Computed values

| Crystal | Space group | Method | Result | experiment |
|---|---|---|---|---|
| AgBiOTe | P4/nmm | DFT-r2SCAN | average on-site force constant of Ag 52 N/m; average on-site force constant of Bi 95 N/m; average on-site force constant of O 91 N/m; average on-site force constant of Te 75 N/m | - |
| SrI2·H2O | Pnma, #62 | r2SCAN+rVV10 | ΔH_f -1.56 eV/atom | formation enthalpy = -212.2 kcal/mol for SrI2(H2O)1, or -1.534 eV/atom (single crystal, 298 K) |
| MgCdSi2As4 | I-4 | DFT-HSE06 | computed min. direct gap 1.90 eV; computed energy gap including spin-orbit interaction 1.83 eV | - |
| Nb5Mn | P4/mmm | PET-OMat-S (machine-learned potential) | cell volume per atom 17.1 Å^3/atom | - |